DFT results

Formula; Symmetry; Method; Remark; Result
sodium lithium vanadium chloride (NaLiV2Cl6); P312; PBE; -; "cell volume 221.7 Å³; number of formula units Z 1; volume per atom 22.17 Å³"
Ni-Co-In-Bi compound Ni3CoInBi; P-6m2; r2SCAN; -; cell volume (Z = 1) 85.11 Å³
huanzalaite (MgWO4); -; r2SCANh; -; "cell volume (Z = 2) 130.1 Å³; volume per atom 10.84 Å³"
lithium molybdenum oxide (Li2MoO4); C2/c; r2SCAN+rVV10; -; cell volume (28 atoms) 274.7 Å³
AgIn3Sb2Se2; P-4m2; PBEsol; -; cell volume (8 atoms) 247.3 Å³
SrH2PbO2Cl2; Cm; MACE-MPA-0+D3(BJ) (machine-learned potential); -; "cell volume (Z = 2) 284.2 Å³; volume per atom 17.76 Å³"
Fe-Ni-Ga compound FeNi2Ga; P4/mmm; r2SCAN; doubtful; "cell volume 46.65 Å³; number of formula units Z 1; volume per atom 11.66 Å³"
La-Au-Ga compound La5Au4Ga; P4/mmm; r2SCAN; -; "cell volume (Z = 1) 268.6 Å³; volume per atom 26.86 Å³"
Pb2SnSSe2; Imm2; optB88-vdW; -; "cell volume 337.0 Å³; number of formula units Z 2; volume per atom 28.08 Å³"
Ag2Zn2AlInSe6; P1; HSE06; -; "cell volume 304.3 Å³; number of formula units Z 1"
Sc-Pd-Au compound Sc2Pd3Au4; C2/m; HSE06; -; "cell volume 304.8 Å³; number of formula units Z 2"
Zn5S4Se; R3m; PBEsol; -; "cell volume (hexagonal axes) 595.6 Å³; number of formula units Z 3; volume per atom 19.85 Å³"
AlB3N3Sb; Pmm2; r2SCAN+D3(BJ); -; cell volume (8 atoms) 102.3 Å³
hafnium tantalum titanium silicide (HfTaTi2Si4); Pmmm; LAK; -; cell volume (8 atoms) 126.8 Å³
calcium titanium tin oxide (Ca2Ti2SnO8); C2/m; LDA+U; -; "cell volume 327.8 Å³; number of atoms in the cell 26; volume per atom 12.61 Å³"
lithium beryllium silicide (LiBeSi); P63/mmc; r2SCAN; -; "cell volume (6 atoms) 75.78 Å³; volume per atom 12.63 Å³"